First-principles data

Formula, Symmetry, Method, Vibrational entropy (50 K) [J/(mol K)], Vibrational entropy (100 K) [J/(mol K)], Vibrational entropy (200 K) [J/(mol K)], Vibrational entropy (298 K) [J/(mol K)], Vibrational entropy (600 K) [J/(mol K)], Vibrational entropy (1000 K) [J/(mol K)], measured
cubic Ag3TaS4, No. 215, r2SCAN+rVV10, 60.8, 126.4, 226.4, 296.0, 428.8, 529.6, -
orthorhombic PdCr2O6, No. 58, r2SCAN+U, 3.6, 19.8, 72.9, 126.9, 256.5, 364.5, -
monoclinic Sr2Mn3(HPO4)2(PO4)2, No. 14, r2SCAN+U, 38, 140, 332, 489, 842, 1148, -
Sr3SeS2, P-3m1, r2SCAN+rVV10, 21.6, 74.4, 158.4, 214.2, 316.2, 391.8, -
monoclinic NbSb3O8, No. 7, DFT-r2SCAN, 19, 64, 161, 244, 424, 570, -
monoclinic AgPb2Br5, No. 15, r2SCAN+rVV10, 105.6, 214.4, 344.0, 421.6, 560.0, 661.6, -
triclinic TlAuH2Cl8, No. 2, r2SCAN+rVV10, 86, 186, 328, 424, 610, 754, -
monoclinic LaBiS3, No. 11, r2SCAN+rVV10, 24.0, 66.0, 133.5, 179.0, 263.5, 327.0, -
monoclinic CaSc2Te4, No. 10, r2SCAN+rVV10, 39.9, 109.9, 211.4, 277.2, 396.9, 485.1, -
trigonal MnCoGe, No. 156, DFT-r2SCAN, 7.2, 28.2, 66.3, 93.0, 143.4, 181.2, -
orthorhombic Hf5Ge4, No. 62, DFT-r2SCAN, 33.3, 111.6, 236.7, 319.5, 471.6, 585.9, -
monoclinic AuPS2, No. 6, r2SCAN+rVV10, 22.0, 48.4, 92.0, 124.4, 188.8, 238.4, -
2H-SnS2, -, r2SCAN+rVV10, 9.0, 26.7, 61.2, 87.0, 136.5, 174.0, "standard entropy = 87.4 J/(mol K) (hexagonal, 298.15 K)"
triclinic Mg2MnTaO6, No. 1, r2SCAN+U, 6, 31, 101, 167, 315, 436, -
SrCaZnAsP, Cmc21, DFT-r2SCAN, 18.0, 58.5, 125.5, 171.5, 255.5, 319.0, -
monoclinic NaY(SO4)2, No. 11, DFT-r2SCAN, 18, 65, 154, 224, 384, 523, -